Calculated properties

Formula & Space group & Method & Result \\
\hline
PuLaRb$_2$Se$_4$ & P2/m, #10 & r2SCAN+rVV10 shifted to the HSE06 gap & refractive index in the long-wavelength limit 2.19; ε$_∞$ 4.81; n(589 nm) 2.34; optical anisotropy Δn in the long-wavelength limit 0.172; 589 nm birefringence 0.289; optical absorption edge at 1 μm⁻¹ (direct transitions only) 2.43 eV \\
BeHgS$_2$ & Cm, #8 & r2SCAN shifted to the HSE06 gap & refractive index in the long-wavelength limit 2.54; ε$_∞$ 6.44; n(589 nm) 2.78; optical anisotropy Δn in the long-wavelength limit 0.182; 589 nm birefringence 0.205; optical absorption edge at 1 μm⁻¹ (direct transitions only) 2.19 eV \\
CrBi$_6$O$_{12}$ & R-3, #148 & r2SCAN shifted to the HSE06 gap & refractive index in the long-wavelength limit 3.15; ε$_∞$ 9.94; optical anisotropy Δn in the long-wavelength limit 0.402; 589 nm birefringence 2.156; optical absorption edge at 1 μm⁻¹ (direct transitions only) 1.40 eV \\
AlGaAg$_2$O$_4$ & I-4, #82 & r2SCAN shifted to the HSE06 gap & refractive index in the long-wavelength limit 1.94; ε$_∞$ 3.78; n(589 nm) 2.04; optical anisotropy Δn in the long-wavelength limit 0.019; 589 nm birefringence 0.009; optical absorption edge at 1 μm⁻¹ (direct transitions only) 2.31 eV \\